Calculated properties

| crystal | space group | system | method | result |
|---|---|---|---|---|
| AgAsO2 | C2 | - | r²SCAN | largest Pockels coefficient 1.13 pm/V; largest n3r 9.46 pm/V; largest n3r over the permittivity along the field 0.87 pm/V |
| (001) BaNi$_2$S$_4$ surface | P2$_1$/m, monoclinic | outermost layer half a plane of BaS, subsurface BaS, from the bulk band edges | HSE | surface ionization energy 4.67 eV |
| Rb$_4$AlGa$_3$Si$_2$Ge$_2$ | Imm2, orthorhombic | uniaxial [001] strain of +2.4% | PET-MAD-S 1.6+D3(BJ) (machine-learned potential) | lowest optical phonon at the zone centre (negative if imaginary) 48.19 cm⁻¹ |
| TaMoS4 | P1 | neutral Ta vacancy, 36-atom cell | rVV10 | density of states within about 0.4 eV of the Fermi level 0.544 states/eV per atom |